First-principles data

La4YTe5 (I4/m) / r2SCAN+rVV10 / heat of formation: -1.78 eV atom⁻¹
TiSnS4 (P3m1), -1% isotropic strain within the (0001) plane / PET-OMat-S+D3(BJ) (machine-learned potential) / lowest zone-centre optic mode frequency (negative when imaginary): 22.76 cm^-1
B3 AlP, Al(i), defect formation energy minimized over growth conditions / r2SCAN with HSE06 band edges / ΔEf(q = +3) with the Fermi energy at the VBM: -0.81 eV / ΔEf(q = +1) with the Fermi energy at the VBM: 1.92 eV / ΔEf(q = 0) with the Fermi energy at the VBM: 4.16 eV
BaCa2SeO6 (R-3), +2% (0001) biaxial strain, out-of-plane dimension fixed / HLE16 / average ε∞: 3.303 / directionally averaged long-wavelength refractive index: 1.817 / optical anisotropy Δn (ne − no): 0.011